Simulation summary

r2SCAN meta-GGA predicts that BeAl2CSe2 (space group #119) has a total magnetic moment of 0.00 μB per formula unit.
r2SCAN+U+rVV10 gives nickel(II) nitrate (space group #14) a total magnetic moment of 0.00 μB per formula unit.
r2SCAN meta-GGA gives NiRu2Al3 (space group #65) a total magnetic moment of 0.00 μB per formula unit.
r2SCAN+U predicts that chromium(III) oxide (space group #150) has a total magnetic moment of 0.00 μB per formula unit.
r2SCAN meta-GGA gives Li8Fe7CoAs8 (space group #115) (remark: the magnetic order is undecided) a total magnetic moment of 0.00 μB per formula unit.
DFT-LDA predicts that CoCuAuNi2 (space group #99) (remark: another spin order may be lower) has a total magnetic moment of 2.42 μB per formula unit.
r2SCAN meta-GGA predicts that YTi4N6 (space group #63) has a total magnetic moment of 0.00 μB per formula unit.
r2SCAN meta-GGA predicts that Y4CoIr (space group C2/c) has a total magnetic moment of 0.1 μB per formula unit.
r2SCAN meta-GGA predicts that CuW2O6 (space group Immm) has a total magnetic moment of 0.00 μB per formula unit.
r2SCAN meta-GGA gives VTiTaO6 (space group P42nm) (remark: other calculations of this phase find no net moment) a total magnetic moment of 2.00 μB per formula unit.
HSE06 hybrid DFT gives Ir2PtIn2S2 (space group #12) a total magnetic moment of 0.00 μB per formula unit.
r2SCAN meta-GGA gives Zn3Ga4Al3Ge3N13 (space group P63) a total magnetic moment of 0.00 μB per formula unit.
r2SCAN+D4 gives AlMo3Si2ON8H3 (space group #156) a total magnetic moment of 0.00 μB per formula unit.
rev-vdW-DF2+U gives Ca2FeO3 (space group Immm) (remark: not the ground state) a total magnetic moment of 0.00 μB per formula unit.
LDA (VWN) gives Co3Pt2Cu3Al8 (space group #25) (remark: another spin order may be lower) a total magnetic moment of 0.58 μB per formula unit.
r2SCAN meta-GGA predicts that V6AuAl5 (space group #71) has a total magnetic moment of 0.00 μB per formula unit.
r2SCAN+rVV10 gives YZrGe2 (space group #57) a total magnetic moment of 0.00 μB per formula unit.
PBE+U gives zircon-type yttrium chromate(V) a total magnetic moment of 1.00 μB per formula unit.
r2SCAN meta-GGA gives GdScO3 (space group Cmcm) (remark: the magnetic order is undecided) a total magnetic moment of 0.00 μB per formula unit.
r2SCAN+rVV10 predicts that ZrSn2N4 (space group #74) has a total magnetic moment of 0.00 μB per formula unit.
DFT (PBEsol) gives MnFe3Al4 (space group #123) (remark: the magnetic order is undecided) a total magnetic moment of 0.3 μB per formula unit.
r2SCAN meta-GGA gives Na3Li (space group #65) a total magnetic moment of 0.00 μB per formula unit.
r2SCAN meta-GGA predicts that Tl3ScF6 (space group #15) has a total magnetic moment of 0.00 μB per formula unit.
r2SCAN+rVV10 gives Ta2CrSe6 (space group #12) a total magnetic moment of 2.56 μB per formula unit.
DFT (PBEsol) gives BaTiGa4 (space group #191) (remark: another spin order may be lower) a total magnetic moment of 1.06 μB per formula unit.
r2SCAN meta-GGA gives KMg2V4Si8O24 (space group P2/m) a total magnetic moment of 0.08 μB per formula unit.
PBE+U gives PbMnF5 (space group #15) a total magnetic moment of 0.00 μB per formula unit.
r2SCAN meta-GGA gives uranium diarsenide (space group #62) a total magnetic moment of 2.03 μB per formula unit.
DFT (PBEsol) gives IrPt4Ag3 (space group #156) a total magnetic moment of 0.21 μB per formula unit.
r2SCAN meta-GGA predicts that CsTa13Nb8Si14N42 (space group #174) has a total magnetic moment of 0.00 μB per formula unit.
r2SCAN+rVV10 predicts that Mg4As2Se (space group #227) has a total magnetic moment of 0.00 μB per formula unit.
r2SCAN+rVV10 predicts that Cs2Te2 (space group #55) has a total magnetic moment of 0.00 μB per formula unit.